Calculated properties

Crystal, Space group, Functional, Result
ordered In0.4Al0.6As0.8Sb0.2, Cm, GGA-PBEsol, unit cell volume 519.0 Å³; number of atoms in the cell 20; volume per atom 25.95 Å³
BaHgO2, P63/mmc, vdW-DF2, unit cell volume (Z = 2) 204.9 Å³; volume per atom 25.62 Å³